At the DFT-r2SCAN level, CrMgCa2N4 (Pmn2_1) (remark: signs depend on the cell's orientation) shows an electronic contribution to the Pockels coefficient r33 of 1.46 pm/V, an electronic contribution to the Pockels coefficient r23 of -0.59 pm/V, an electronic contribution to the Pockels coefficient r51 of -0.46 pm/V, an electronic contribution to the Pockels coefficient r42 of -0.58 pm/V and an electronic contribution to the Pockels coefficient r13 of -0.42 pm/V.